Computed values

1. LuGaO3 in P63cm, #185: r2SCAN lattice thermal conductivity in its best direction at 300 K by the Boltzmann equation in r2SCAN 17.10 W/(m K)